DFT results

formula, symmetry, system, theory, remark, result
Fe5LiO8, P4332, -, HSE06, -, largest sphere-integrated Fe moment magnitude 3.97 Bohr magnetons; largest sphere-integrated O moment magnitude 0.10 Bohr magnetons
CaCu2Ge2Sr, P-3m1, -, r2SCAN, -, log-log slope of magnetic moment versus volume -10.7; bulk modulus 54.2 GPa
P2Pd2Sr, I4/mmm, -, r2SCAN, -, elastic compliance sum S11 + S12 at 0 K 6.04 1/TPa; S13 at 0 K -2.62 1/TPa; S33 at 0 K 7.60 1/TPa
IrO4Ta, I41md, -, HSE06, -, elastic stiffness coefficient c13 215.6 GPa; elastic stiffness coefficient c33 370.4 GPa; elastic stiffness coefficient c44 95.78 GPa; ν_VRH 0.341; longitudinal wave speed cL in a polycrystal 6.104 km/s; vt (polycrystal) 2.997 km/s
As3LaSi (0 1 0) surface, Pna21, "terminated by As over Si2As, from the bulk band edges", r2SCAN, -, surface ionization potential (IP) 5.35 eV
AuCuIn2S4, Fmm2, substitutional Sn on the In site (SnIn), r2SCAN with HSE06 band edges, -, (0/1+) thermodynamic transition level above the valence band edge 1.36 eV; (0/1+) thermodynamic transition level below the conduction band edge 0.39 eV; (1−/0) thermodynamic transition level above the valence band edge 1.55 eV; (1−/0) thermodynamic transition level below the conduction band edge 0.20 eV
AlHf2Si2, Immm, "+1.6% equibiaxial strain in (010), other strain components zero", SG4, -, density of states N(E) averaged over approximately EF ± 0.2 eV 0.421 states/eV per atom; E(ε) − E(0) 9.221 meV atom⁻¹; mean in-plane normal stress in the tension-positive convention 5.470 GPa
AsBa2Ga2Ge2, C2/m, -, r2SCAN, -, bare conduction-electron plasma energy Ep 3.25 eV; smallest principal value of unscreened ħω_p 2.47 eV; energy of the lowest plasmon mode 11.50 eV; total solar absorptance of an opaque surface 51 %; fraction of daylight transmitted by a 10-nm-thick film 28 %; width of the hyperbolic frequency range 0.00 eV
BiGaO3, Pcca, -, HSE06, -, calculated Eg^dir 3.17 eV; calculated fundamental gap including spin–orbit effects 2.91 eV; calculated min. direct gap (incl. SOC) 2.97 eV
MgO6PtSr3, R-3c, substitutional Li on the Mg site (LiMg), r2SCAN with HSE06 band edges, further charges may be stable, zero-phonon transition energy for electron capture by the q = 0 defect 3.51 eV; Franck–Condon shift for electron capture at charge 0 0.67 eV; mean energy of the phonons coupled to electron capture by a center of charge 0 68 meV; lower-bound Huang-Rhys factor for capture of an electron by the defect with charge 0 9.9; configuration-coordinate crossing-point barrier for electron capture by the 0 charge state 3.00 eV; emission peak energy for radiative electron capture in charge state 0 2.84 eV
Cu2S3Si, Cmc21, Cu on the Si site (CuSi), DD-RSH-CAM, -, PL band width W(300 K) for hole capture by the -3 state 0.25 eV
BaBiNbO6Sr, P222, -, r2SCAN shifted to the HSE06 gap, -, direct optical absorption onset E_onset at 1 μm⁻¹ 3.51 eV; calculated absorption onset energy minus bandgap 0.13 eV; direct optical absorption onset E_onset at 10 μm⁻¹ 3.78 eV; α_direct at λ = 589 nm 0.00 per μm; photovoltaic efficiency limit of a 0.5 μm film from direct optical transitions 1.3 %
cubic TbHg(100)/tetragonal SnO2(100) stack, -, -, r2SCAN+rVV10, -, shortest distance across the interface 2.12 Å; interface dipole potential -2.26 eV
Pd14Y5, P-1, -, r2SCAN, -, mass density 9.45 g/cm^3; energy above the lowest-energy combination of other phases 38 meV atom⁻¹; cohesive energy per atom 4.95 eV per atom; electronic DOS g(EF) 0.29 per eV per atom
CaMn2Ga9, P6/mmm, -, r2SCAN, -, ωp 2.85 eV; root-mean-square Fermi velocity 3.97 ×10⁵ m/s; ρλ 25.2 ×10⁻¹⁶ Ω m²; smallest intraband plasma frequency 2.29 eV; Drude plasma energy (maximum over directions) 3.72 eV; ρλ along the most favorable axis 16.1 ×10⁻¹⁶ Ω m²
CuSc3Sn3, C2/m, -, r2SCAN, -, modulus of elasticity in shear 36.8 GPa; Young's modulus E 95.6 GPa; Poisson's ratio σ 0.30; mass density 6.05 g/cm^3; bulk modulus 80.0 GPa; universal elastic anisotropy index 0.98
AlCaLaO4, I4mm, -, r2SCAN, -, αe 2.40; polaron binding energy for electrons 171 meV; polaron effective mass m*p (electron) 1.1 m₀; hole Fröhlich parameter αh 3.97; hole-polaron binding energy Eb 295 meV; averaged LO-phonon energy ELO 69 meV
Al4Sr3, Immm, -, r2SCAN, -, bulk elastic modulus 34 GPa
BaCdCu4O6, Pmm2, -, SevenNet-0 (machine-learned potential), -, formation energy from the elements -1.01 eV per atom
Al3NNb3, Fd-3m, -, r2SCAN, -, ωp 2.71 eV; root-mean-square Fermi velocity 3.03 ×10⁵ m/s; ρλ 21.2 ×10⁻¹⁶ Ω m²
Ag5Pt3, R-3m, -, r2SCAN, -, volume 16.3 Å3/atom
AuOs2Sb3Zr3 (0 1 0) surface, Imm2, -, PBEsol, may be polar, surface energy γ 1.63 J/m²
AuCuSn, I4/mmm, -, PBEsol+SOC, -, electrical resistivity at 300 K 11.0 uOhm cm
La2MnVO6, P21/c, "(10-1) surface, ending in O over O and O", r2SCAN+U, -, mean in-plane tensile surface stress 0.3 N/m